Simulation summary

Compound & Space group & Method & Result \\
\hline
Hf₂AlC MAX phase & P6₃/mmc & PET-OMat-S (machine-learned potential) & cell volume 133.8 Å³; number of atoms in the cell 8; volume per atom 16.72 Å³ \\
VPd₅As & P4/mmm & DFT (LDA) & cell volume (7 atoms) 102.9 Å³ \\
NbSiSe & P4/nmm & r²SCAN+rVV10 & cell volume 110.7 Å³; number of atoms in the cell 6; volume per atom 18.45 Å³ \\
La3AsTe3 & P21/m & r²SCAN+rVV10 & cell volume 513.4 Å³; number of atoms in the cell 14 \\
LiZnGa & Cmcm & DFT (r2SCAN) & cell volume (12 atoms) 178.4 Å³ \\
HgNbO₃ & P1̄ & r²SCAN+D4 & cell volume (10 atoms) 150.9 Å³ \\
beta-LiPb & Pm3̄m & DFT (PBEsol) & cell volume (Z = 1) 43.08 Å³ \\
In₄NP₂As & Pm & PET-OMat-S (machine-learned potential) & cell volume (Z = 1) 193.4 Å³ \\